triclinic ordered Ge0.3125Si0.6875 [P1], p-type conduction by HSE06 with spin–orbit coupling → highest power factor normalised by the relaxation time at 300 K with a Seebeck coefficient of magnitude no less than 100 microvolts per K 12 ×10¹⁰ W/(m K² s)
orthorhombic ordered Rb0.25K0.75F [Cmmm] by DFT-r2SCAN → hull distance 7 meV atom⁻¹, cohesion energy 3.76 eV per atom, calculated density 2.94 g/cm^3
rhombohedral Ba3 Mn1 S6 U1 [R-3c] by r2SCAN+rVV10 → total magnetic moment per atom 0.0 μB/atom
tetragonal Cd1 Mg14 O16 Zn1 [I4/mmm] by DFT-HSE06 → calculated band-gap energy 4.8 eV
CsCr3S3 [Fmmm] by DFT-r2SCAN → net transport spin polarization along the majority-spin direction 0.00 %
monoclinic C10H4I2 [P21/c] by r2SCAN+rVV10 → hull distance 493 meV atom⁻¹, cohesion energy 5.17 eV per atom, calculated density 2.59 g/cm^3, E_form (SOC) 0.415 eV per atom
hexagonal Cl2 I1 Rb1 [P63/mmc] by WC → calculated minimum direct band gap 2.179 eV
Sc4AuZnC2 [P-6m2] by DFT-r2SCAN → Sc 3d orbital occupancy per atom 1.8, Au 5d orbital occupancy per atom 9.7, centre of gravity of the occupied Au 5d states with respect to the Fermi energy -4.87 eV, Zn 3d orbital occupancy per atom 10, centre of gravity of the occupied Zn 3d states with respect to the Fermi energy -7.14 eV, C 2p orbital occupancy per atom 3.5
Sn3Bi8 [P-1] by r2SCAN+rVV10 → Bi 6p orbital occupancy per atom 3.1, centre of gravity of the occupied Bi 6p states with respect to the Fermi energy -2.71 eV
NaBaSn [Imm2], interstitial Cu by a hydrogen-like model (on r2SCAN's band mass) (remark: a hydrogen-like estimate) → acceptor ionisation energy (EA − EV) 0.02 eV, ionization energy of the deepest defect level, measured from the nearer band edge 0.02 eV
orthorhombic Ga1 Sc3 Zn1 [Cmcm] by DFT-r2SCAN → volume scaling exponent of the magnetic moment -0.28, bulk modulus 76.2 GPa
orthorhombic Ba4 Mn3 O10 [Cmce] by DFT-r2SCAN → bulk modulus 112 GPa
stannite-type Cu2ZnGeTe4, spin-unpolarized by DFT-HSE06 → calculated band-gap energy 0.5 eV
rhombohedral Mn2 Ni3 P1 [R-3m] by DFT-r2SCAN → (ρλ)_max (worst transport axis) 19.0 ×10⁻¹⁶ Ω m²
monoclinic Ag4 F9 Zn2 [C2/c] by DFT-r2SCAN → Ag 4d partial density of states at the Fermi level per eV per Ag atom 1.29, Zn 3d partial density of states at the Fermi level per eV per Zn atom 0.032, F 2p partial density of states at the Fermi level per eV per F atom 0.23
trigonal Mg2 O4 Si1 [P-3m1], electron carriers by r2SCAN with spin–orbit coupling → maximum S²σ/τ at 300 K 2.7 ×10¹⁰ W/(m K² s), maximum S²σ/τ at 600 K 7.5 ×10¹⁰ W/(m K² s), maximum S²σ/τ at 900 K 14 ×10¹⁰ W/(m K² s)